DFT results

Within r2SCAN+U, Co2P2O7 (space group P-1) is found to have a B/G ratio of 2.44, a longitudinal speed of sound of 7.31 km/s, a shear wave velocity of 3.76 km/s, a mean sound speed of 4.21 km/s, a Debye temperature T<sub>D</sub> of 567 K and a glass limit of κ<sub>lat</sub> of 1.7 W/(m K).

ThGeS (space group I4/mmm) was studied in r²SCAN (remark: metallic, and in good metals electrons carry most of the heat), where its B/G ratio equals 1.69, its longitudinal speed of sound equals 4.77 km/s, its shear wave velocity equals 2.74 km/s, its mean sound speed equals 3.04 km/s, its Debye temperature T<sub>D</sub> equals 321 K and its glass limit of κ<sub>lat</sub> equals 0.72 W/(m K).

Within DD-RSH-CAM+SOC, Ca<sub>4</sub>Sr<sub>2</sub>TeSe<sub>5</sub> (space group C2) is found to have a computed band-gap energy of 3.19 eV.

Within r2SCAN + spin-orbit coupling, holes in cubic PtBaAs (remark: The undoped crystal's own electrons and holes change the coefficient by 10 μV/K or more up to 10²¹ per cm³ at 300 K, up to 10²¹ at 600 K and up to 10²¹ at 900 K, and the second set's often at heavier doping and lower temperature too. Those values, of which some even have their sign reversed, hang on the overlap, and on giving electrons and holes the same relaxation time. r2SCAN can close a real gap. HSE06 gives these bands no gap) is found to have a Seebeck coefficient at 600 K and a carrier concentration of 1e+18 cm⁻³ of 9 μV/K, a Seebeck coefficient at 600 K and a carrier concentration of 1e+19 cm⁻³ of 9 μV/K, a Seebeck coefficient at 600 K and a carrier concentration of 1e+20 cm⁻³ of 12 μV/K and a Seebeck coefficient at 600 K and a carrier concentration of 1e+21 cm⁻³ of 23 μV/K.

An antimony monovacancy (V<sub>Sb</sub>) in SnBiSbO<sub>6</sub> (space group P312) was studied in r2SCAN with HSE06 band edges (remark: further charges may be stable), where its unpaired-electron count n<sub>unp</sub> at a net charge of 0 equals 1, its unpaired-electron count n<sub>unp</sub> at a net charge of -1 equals 0.00, its unpaired-electron count n<sub>unp</sub> at a net charge of -2 equals 1, its unpaired-electron count n<sub>unp</sub> at a net charge of -3 equals 0.00 and its unpaired-electron count n<sub>unp</sub> at a net charge of -5 equals 0.00.

Within GGA-PBEsol, Rh<sub>6</sub>Hf<sub>2</sub>C (space group Fm-3m) is found to have an average volume per atom of 13.9 Å³ per atom.

Within PBEsol+DMFT, the (001) surface of RhTaO4 (space group P2/c) (5.1 Å film) is found to have a largest local d moment surviving at long times in the paramagnet of 0.025 μB and an instantaneous d-shell moment (maximum over sites) of 1.022 μB.

IrPSe (space group Pca21) was studied in r²SCAN, where its average second-order on-site IFC of Ir atoms equals 339 N/m, its average second-order on-site IFC of P atoms equals 277 N/m and its average second-order on-site IFC of Se atoms equals 234 N/m.